First-principles data

When Ga5AsNSb3 in Cm is calculated with r²SCAN, the volume of the conventional unit cell is 467.0 Å³ and the number of formula units Z is 2.
When Pd8InSn2 in No. 12 is calculated with r²SCAN, the conventional cell volume is 360.8 Å³ and the number of formula units Z is 2.
We ran GGA-PBEsol on Hf3Ti3Ir2 in R32 and found that its unit cell volume (hexagonal axes, 24 atoms) is 406.9 Å³.
When WMoS2Te2 in No. 6 is calculated with PBE+D3(BJ), the unit cell volume is 262.7 Å³ and the number of formula units Z is 2.
We ran r²SCAN on Ca6Au5Sn in No. 71 and found that its unit-cell volume (Z = 2) is 582.5 Å³.
When Cs2Mg3SiAs4 in No. 21 is calculated with r²SCAN+rVV10, the unit cell volume is 558.8 Å³ and the number of formula units Z is 2.
When ZrTiTe4 in No. 12 is calculated with LDA, the unit cell volume is 324.5 Å³, the number of formula units Z is 2 and the volume per atom is 27.04 Å³.
When GaBi3Se3Te3 in Pm is calculated with r²SCAN+rVV10, the unit cell volume (Z = 1) is 304.5 Å³.
We ran EAM (force field) on MoWPt6Cu4 in I4/mmm and found that its unit cell volume (24 atoms) is 335.3 Å³.
When SrHg2Mg2 in No. 139 is calculated with HSE12s, the unit-cell volume (Z = 2) is 270.9 Å³.
When Cd2ZnGe2O7 in P-421m is calculated with r²SCAN, the cell volume V is 320.4 Å³ and the number of atoms in the cell is 24.
When PbGa2O4 in No. 40 is calculated with r²SCANh, the cell volume V (Z = 4) is 421.7 Å³.
We ran r²SCAN on SrNdGaGeO6 in No. 2 and found that its unit cell volume (20 atoms) is 225.6 Å³.
When Lu4Pd5In in No. 123 is calculated with HSE, the volume of the conventional unit cell is 198.9 Å³ and the number of atoms in the cell is 10.
We ran r²SCAN on Ba2PBr in No. 166 and found that its unit cell volume (hexagonal axes, Z = 3) is 451.9 Å³.
We ran PET-OMat-S (machine-learned potential) on BaLa2Cu in P-3m1 and found that its volume of the conventional unit cell (Z = 1) is 157.2 Å³.